Calculated properties

PET-OMAD-S (machine-learned potential) gives MoBaO4 (space group P21/m) a cell volume V (12 atoms) of 205.3 Å³ and a volume per atom of 17.11 Å³.